DFT results

Within r²SCAN+U shifted to the HSE06 gap, Na3Mg2CoO6 in C2/m is found to have a long-wavelength index of refraction of 2.33, an electronic part of the relative permittivity (ε_el) of 5.43, an optical constant n at 589 nm of 2.90, a long-wavelength refractive-index anisotropy of 0.300, a double refraction for 589 nm light of 0.735 and a threshold energy for direct absorption of 1 per micrometer of 2.17 eV.
FrLiNd₂O₄ in Cmcm was studied in r²SCAN shifted to the HSE06 gap, where its long-wavelength index of refraction equals 1.95, its electronic part of the relative permittivity (ε_el) equals 3.81, its optical constant n at 589 nm equals 1.99, its long-wavelength refractive-index anisotropy equals 0.039, its double refraction for 589 nm light equals 0.043 and its ν_d equals 35.
PbI₂ (lead(II) iodide) in P6₃mc was studied in r²SCAN+rVV10 shifted to the HSE06 gap, where its long-wavelength index of refraction equals 2.46, its electronic part of the relative permittivity (ε_el) equals 6.06, its optical constant n at 589 nm equals 2.66, its long-wavelength refractive-index anisotropy equals 0.041, its double refraction for 589 nm light equals 0.059 and its ν_d equals 9.7. As measured, PbI2 (2H, P-3m1) has an electronic permittivity of 5.9 (along c). As measured, PbI2 (P-3m1) has a refractive index of 2.7.
RbNpNbO₆ in Imma was studied in r²SCAN shifted to the HSE06 gap, where its long-wavelength index of refraction equals 2.09, its electronic part of the relative permittivity (ε_el) equals 4.38, its optical constant n at 589 nm equals 2.18, its long-wavelength refractive-index anisotropy equals 0.039, its double refraction for 589 nm light equals 0.046 and its ν_d equals 17.
KLiPaSe₃ in Cmcm was studied in r²SCAN+rVV10 shifted to the HSE06 gap, where its long-wavelength index of refraction equals 2.20, its electronic part of the relative permittivity (ε_el) equals 4.85, its optical constant n at 589 nm equals 2.31, its long-wavelength refractive-index anisotropy equals 0.178, its double refraction for 589 nm light equals 0.216 and its threshold energy for direct absorption of 1 per micrometer equals 2.61 eV.
Within r²SCAN shifted to the HSE06 gap, Sr₂CePuN₄ in P2/m is found to have a long-wavelength index of refraction of 2.90, an electronic part of the relative permittivity (ε_el) of 8.41, an optical constant n at 589 nm of 3.37, a long-wavelength refractive-index anisotropy of 0.464, a double refraction for 589 nm light of 1.219 and a threshold energy for direct absorption of 1 per micrometer of 1.40 eV.
C₁₀H₁₈O₄Sn₂ in P1̄ was studied in r²SCAN+rVV10 shifted to the HSE06 gap, where its long-wavelength index of refraction equals 1.71, its electronic part of the relative permittivity (ε_el) equals 2.93, its optical constant n at 589 nm equals 1.75, its long-wavelength refractive-index anisotropy equals 0.155, its double refraction for 589 nm light equals 0.179 and its ν_d equals 27.
Within r²SCAN+rVV10 shifted to the HSE06 gap, Cs₂Rb₃CuSb₂ in R3̄m is found to have a long-wavelength index of refraction of 2.52, an electronic part of the relative permittivity (ε_el) of 6.37, an optical constant n at 589 nm of 3.41, a long-wavelength refractive-index anisotropy of 0.280, a double refraction for 589 nm light of 0.832 and a threshold energy for direct absorption of 1 per micrometer of 2.06 eV.
Within r²SCAN shifted to the HSE06 gap, K₃LuV₂O₈ in P2₁/m is found to have a long-wavelength index of refraction of 1.84, an electronic part of the relative permittivity (ε_el) of 3.39, an optical constant n at 589 nm of 1.88, a long-wavelength refractive-index anisotropy of 0.027, a double refraction for 589 nm light of 0.027 and a ν_d of 30.
Ba2UO2(PO4)2 in C2/m was studied in r²SCAN shifted to the HSE06 gap, where its long-wavelength index of refraction equals 1.72, its electronic part of the relative permittivity (ε_el) equals 2.96, its optical constant n at 589 nm equals 1.74, its long-wavelength refractive-index anisotropy equals 0.084, its double refraction for 589 nm light equals 0.079 and its ν_d equals 44.
CdS (cadmium sulphide) in P6₃mc was studied in r²SCAN+rVV10 shifted to the HSE06 gap, where its long-wavelength index of refraction equals 2.29, its electronic part of the relative permittivity (ε_el) equals 5.25, its optical constant n at 589 nm equals 2.51, its long-wavelength refractive-index anisotropy equals 0.002, its double refraction for 589 nm light equals 0.003 and its threshold energy for direct absorption of 1 per micrometer equals 2.19 eV. In the lab, CdS (greenockite, P63mc) shows a refractive index of 2.506 (at 589 nm). In the lab, CdS (hexagonal, P63mc) shows an electronic permittivity of 5.3 (298 K) and a size of the birefringence of 0.023 (at 589 nm).
YTiBO₅ in C2/c was studied in r²SCAN shifted to the HSE06 gap, where its long-wavelength index of refraction equals 2.09, its electronic part of the relative permittivity (ε_el) equals 4.35, its optical constant n at 589 nm equals 2.14, its long-wavelength refractive-index anisotropy equals 0.060, its double refraction for 589 nm light equals 0.064 and its ν_d equals 27.